Computed values

DFT-r2SCAN gives Sr2AgGe (Fm-3m) a hull distance of 84 meV per atom, an E<sub>coh</sub> of 3.03 eV per atom, a Fermi-level density of states of 0.60 per eV per atom, an unrenormalised electronic heat capacity coefficient of 5.68 mJ/(mol K²) and a theoretical density of 5.18 g/cm³.